First-principles data

r2SCAN+rVV10 gives tetragonal FeNi(100) on cubic CoCr2O4(110) (remark: this method failed a lab check: work of separation) a W_sep of 2.07 J/m².
r2SCAN+rVV10 predicts that P63/mmc C(0001) on P42/mnm SnO2(100) (remark: this method failed a lab check: work of separation) has a W_sep of 0.338 J/m².
r2SCAN+rVV10 predicts that fcc Ag(111) on tetragonal Ba3SiO5(112) (remark: this method failed a lab check: work of separation) has a W_sep of 0.43 J/m².
r2SCAN+rVV10 gives orthorhombic LaYO3(001) on rhombohedral CsICl2(01-12) a W_sep of 0.28 J/m², a closest atomic contact across the interface of 2.69 angstrom and an interface dipole of -0.84 eV.